DFT results

When SrV₂O₆ (100) deposited on PbSe (111) is calculated with r2SCAN+rVV10 with HSE06 band edges, the VBO (SrV₂O₆ − PbSe) is -3.84 eV and the CBO (SrV₂O₆ − PbSe) is 0.0551 eV.
When Ga₂Te₅ (100) deposited on InSe (0001) (P6̄m2) is calculated with r2SCAN+rVV10 with HSE06 band edges, the VBO (Ga₂Te₅ − InSe) is -0.30 eV and the CBO (Ga₂Te₅ − InSe) is 0.09 eV.
When InGaO₃ (0001) deposited on hexagonal GaN (0001)A is calculated with r2SCAN+rVV10 with HSE06 band edges, the VBO (InGaO₃ − GaN) is -0.39 eV and the CBO (InGaO₃ − GaN) is -0.30 eV.
When Gd₂O₃ (110) deposited on Sb₂S₃ (100) is calculated with r2SCAN+rVV10 with HSE06 band edges (remark: 4f levels left out), the VBO (Gd₂O₃ − Sb₂S₃) is -1.52 eV and the CBO (Gd₂O₃ − Sb₂S₃) is 2.09 eV.
When ZrSe₃ (001) deposited on CuInSe₂ (103) is calculated with r2SCAN+rVV10 with HSE06 band edges, the VBO (ZrSe₃ − CuInSe₂) is -0.203 eV and the CBO (ZrSe₃ − CuInSe₂) is 0.00168 eV.
We ran r2SCAN+rVV10 with HSE06 band edges on KLaO₂ (101̄4) deposited on TaON (100) and found that its VBO (KLaO₂ − TaON) is 0.599 eV and its CBO (KLaO₂ − TaON) is 2.65 eV.
When ZrOS (100) deposited on MoSe₂ (0001), coincidence cell 2 is calculated with r2SCAN+rVV10 with HSE06 band edges, the VBO (ZrOS − MoSe₂) is 0.391 eV and the CBO (ZrOS − MoSe₂) is 2.47 eV.
When Sb₂S₃ (100) deposited on rhombohedral BaTiO₃ (112̄0) is calculated with r2SCAN+rVV10 with HSE06 band edges, the VBO (Sb₂S₃ − BaTiO₃) is 1.71 eV and the CBO (Sb₂S₃ − BaTiO₃) is -0.17 eV.
We ran r2SCAN+rVV10 with dielectric-dependent hybrid r2SCAN band edges on F-43m CuI(110) on F-43m InAs(110) (remark: not checked against measurements) and found that its VBO (CuI − InAs) is -0.37 eV and its CBO (CuI − InAs) is 2.28 eV.
We ran r2SCAN+rVV10 with HSE06 band edges on SrMnO₃ (100) deposited on SrO₂ (001) and found that its VBO (SrMnO₃ − SrO₂) is -0.634 eV and its CBO (SrMnO₃ − SrO₂) is -3.39 eV.
When SrMoO₄ (001) deposited on Si (100) is calculated with r2SCAN+rVV10 with HSE06 band edges, the VBO (SrMoO₄ − Si) is -3.63 eV and the CBO (SrMoO₄ − Si) is 0.439 eV.
We ran r2SCAN+rVV10 with HSE06 band edges on LaGaO₃ (110) deposited on BiGaO₃ (010) and found that its VBO (LaGaO₃ − BiGaO₃) is -0.851 eV and its CBO (LaGaO₃ − BiGaO₃) is 1.71 eV.
When R-3c AlF3(10-14) on I-42d CuInSe2(110) is calculated with r2SCAN+rVV10 with HSE06 band edges, the VBO (AlF₃ − CuInSe₂) is -6.91 eV and the CBO (AlF₃ − CuInSe₂) is 3.09 eV.
When P-4m2 CdZnTe2(100) [zincblende (110)] on F-43m CdTe(110) is calculated with r2SCAN+rVV10 with HSE06 band edges (remark: not checked against measurements), the VBO (CdZnTe₂ − CdTe) is 0.08 eV and the CBO (CdZnTe₂ − CdTe) is 0.32 eV.
We ran r2SCAN+rVV10 with HSE06 band edges on CsPbF₃ (100) deposited on Ca₄Sb₂O (001) and found that its VBO (CsPbF₃ − Ca₄Sb₂O) is -2.68 eV.
When cubic SrZrO₃ (100) deposited on Ba₃MgNb₂O₉ (011̄1) is calculated with r2SCAN+rVV10 with HSE06 band edges, the VBO (SrZrO₃ − Ba₃MgNb₂O₉) is 0.27 eV and the CBO (SrZrO₃ − Ba₃MgNb₂O₉) is 0.86 eV.